Simulation summary

With G₀W₀@r2SCAN (with r2SCAN's spin-orbit coupling added), we obtain for cubic Hf(TeO₃)₂ in Pa3̄, No. 205 a calculated lowest direct energy gap at the G0W0 level including spin–orbit interaction of 5.68 eV and a calculated minimum direct gap minus fundamental gap from G0W0 with spin-orbit coupling of 0.00 eV. With r2SCAN+rVV10, we obtain for Pt2Te3 in R-3m a single-crystal elastic constant C11 of 166 GPa, a single-crystal elastic constant C12 of 62.4 GPa, a single-crystal elastic constant C13 of 37.7 GPa, a single-crystal elastic constant C33 of 57.4 GPa, a single-crystal elastic constant C44 of 36.6 GPa and a single-crystal elastic constant C14 of 20.2 GPa. Calculations on tetragonal Ta₅Ga₃ in I4/mcm, No. 140 with r2SCAN meta-GGA yield an electronic density of states N(EF) with SO coupling of 0.54 per eV per atom. With r2SCAN+rVV10, we obtain for orthorhombic TlCuNpSe₃ in Cmcm, No. 63 a mean net atomic charge of Tl from Bader analysis of 0.62 e, a mean net atomic charge of Cu from Bader analysis of 0.33 e, a mean net atomic charge of Np from Bader analysis of 1.85 e and a mean net atomic charge of Se from Bader analysis of -0.93 e. Calculations on tetragonal Ni₂PdAl₃ in P4/mmm, No. 123 with r2SCAN meta-GGA yield a spectral position of the reflectivity minimum of 580 nm and a reflectivity at the dip wavelength of 28 %. Calculations on tetragonal Ti₄TaC₄ in I4/m, No. 87 with r2SCAN meta-GGA yield a single-crystal elastic constant C16 of 15.4 GPa. Calculations on monoclinic LaZr₃N₅ in C2/m, No. 12 with the study of doping limits (r2SCAN, against HSE06's band edges) yield an E_CBM − E_pin for n-type doping of -0.91 eV and a p-type Fermi-level pinning energy above the valence-band maximum of 0.62 eV. Calculations on monoclinic ordered VI₀.₅Br₁.₅ in C2/m, No. 12 with r2SCAN+U+rVV10 yield an electron band mass of 2.40 m_0. With r2SCAN meta-GGA, we obtain for rhombohedral Na₄Pm₃TbS₈ in R3̄m, No. 166 an ab-plane hole mass of 1.6 m_0 and a c-axis hole mass mh,c of 1.1 m_0. With r2SCAN+rVV10 shifted to the HSE06 gap, we obtain for triclinic C₄H₁₂FeN₁₀S₄ in P1̄, No. 2 a photon energy at which the direct absorption coefficient reaches 1 μm⁻¹ of 4.44 eV, a calculated onset energy in excess of the band gap Eg of 0.55 eV, a photon energy at which the direct absorption coefficient reaches 10 μm⁻¹ of 5.00 eV, a direct absorption coefficient at 589 nm of 0.00 per μm and a theoretical maximum power conversion efficiency of a 0.5 μm thick solar cell from direct absorption of 0.0 %. With r2SCAN+rVV10, we obtain for amorphous Zn55Sn30Ga15 oxide (remark: a learned potential made the glass) a density of 5.93 g/cc. With r2SCAN meta-GGA, we obtain for tetragonal ordered BaSn₂.₅Ge₀.₅ in I4mm, No. 107 an electronic density of states N(EF) with SO coupling of 0.41 per eV per atom. Calculations on the (210) surface of pyrite-type ZnSe2 in Pa-3 with r2SCAN meta-GGA yield a surface energy of 0.26 J/m2. Calculations on tetragonal TaO₂ in I4₁/a, No. 88 with r2SCAN meta-GGA yield a compression modulus of 254 GPa. Calculations on Nb2PdCu in P4/mmm with r2SCAN meta-GGA yield an unscreened free-carrier plasma energy ħω_p of 6.48 eV, a smallest eigenvalue of the unscreened plasma frequency tensor of 5.59 eV, a lowest plasmon energy of 14.10 eV, a negative of the ratio of the real to the imaginary part of the permittivity at 633 nm of 0.77, a solar absorptance of an opaque sample of 32 % and a T_lum (film thickness 10 nm) of 27 %. Calculations on monoclinic K₂DyTmTe₄ in P2/m, No. 10 with r2SCAN+rVV10 yield a nearest-neighbour Tm–Te distance of 3.06 Å, a nearest-neighbour Dy–Te distance of 3.08 Å and a nearest-neighbour K–Te distance of 3.46 Å. With r2SCAN meta-GGA, we obtain for orthorhombic Li₃Ni₂N₂ in Pmm2, No. 25 a shear modulus of 38 GPa and a Young's modulus E of 97 GPa. Calculations on monoclinic RbMn(CN)₃ in P2₁/c, No. 14 with r2SCAN meta-GGA yield an electron band mass of 2.30 m_0. Calculations on CsNa2AlSb2 in Ibam with r2SCAN+rVV10 yield an average QTAIM atomic volume of Cs of 43.0 Å³, an average QTAIM atomic volume of Na of 11.4 Å³, an average QTAIM atomic volume of Al of 11.7 Å³ and an average QTAIM atomic volume of Sb of 62.5 Å³. With r2SCAN meta-GGA, we obtain for MgNiGe in I4/mmm a product of resistivity and electron mean free path along the least favourable axis of 36.0 ×10⁻¹⁶ Ω m² and a spin polarisation of the current of 31 %. With HSE06 hybrid DFT, we obtain for cubic TaCoCu₄ in F4̄3m, No. 216 (remark: doubtful: a missing or small moment may come from starting with too little spin, or none) a softest optical mode frequency at q = 0 (negative if unstable) of 63.97 1/cm. With r2SCAN meta-GGA, we obtain for orthorhombic ordered Mg₀.₇₅Cd₀.₂₅O in Pmn2₁, No. 31 a refractive index na (E ∥ a) of 1.801, a n (E ∥ b) of 1.796 and a n (E ∥ c) of 1.833. With r2SCAN, from the Fermi surface, we obtain for orthorhombic La₂NiGe₆ in Cmce, No. 64 a directionally averaged Drude plasma energy of 2.14 eV. With HSE06 hybrid DFT, we obtain for Bi2SiO4S in Pca21 a calculated smallest direct gap of 3.28 eV, a calculated band gap with SOC of 2.58 eV, a density of 6.59 g/cc and an energy above the lowest-energy combination of other phases of 88 meV/atom.